Calculated properties

| Crystal | Symmetry | Theory | Volume of the conventional unit cell [Å³] | Number of atoms in the cell | Volume per atom [Å³] |
|---|---|---|---|---|---|
| orthorhombic LaYRu2Ge2Si4 | Amm2 | r2SCAN+SOC | 362.9 | 20 | 18.14 |